Simulation summary

crystal; space group; case; method; remark; result
Mg₃Ag₇Hg₂; C2/m; -; derived from r²SCAN and from the RPA on the volume (on r²SCAN's orbitals); -; RPA-induced shrinkage 1.4 %
La₃Ni₂B₂N₃; I4/mmm; -; r2SCAN; -; total magnetic moment per atom 0.00 μ_B/atom
La2Ni2O5; P42/m; -; r²SCAN+U; -; "modulus of rigidity (G) 62.8 GPa; Young's modulus E 165 GPa; Poisson's ratio 0.31; theoretical density 6.66 g/cm3; hydrostatic bulk modulus 145 GPa; A^U 0.78"
MgAg₂Au; P4/mmm; -; r2SCAN; -; "reflectance trough wavelength 700 nm; reflectance at the dip 82 %"
Sr2MgMoO6; I4/m; Mo on Mg's site, in the growth that favours it most; r²SCAN with HSE06 band edges; further charges may be stable; "formation energy (charge +4, Fermi level at VBM) -12.69 eV; formation energy (charge +3, Fermi level at VBM) -9.69 eV; formation energy (charge +2, Fermi level at VBM) -6.27 eV; formation energy (charge +1, Fermi level at VBM) -3.17 eV"
W3Se2Te4; P-6m2; neutral W vacancy (next to 6 Te), 36-atom cell, from the pure elements; PBEsol; doubtful: it includes the strain energy of another functional's geometry; formation energy E_f 1.81 eV
CdAuF₅; P1̄; (001) in-plane biaxial strain of -1.5%; G0W0+BSE; -; "binding energy E_b of the lowest-energy direct exciton 4.364 eV; lowest bright exciton energy 5.572 eV; RI at 589 nm (incl. excitons) 1.534"
CmCd₃P₃; P6₃/mmc; -; r²SCAN shifted to the HSE06 gap; -; "computed absorption onset relative to the band gap 0.46 eV; absorption threshold for vertical transitions at α = 10 μm⁻¹ 2.07 eV; α at 589 nm (direct transitions only) 12 per μm; theoretical maximum power conversion efficiency of a 0.5 μm thick solar cell from direct absorption 23.0 %"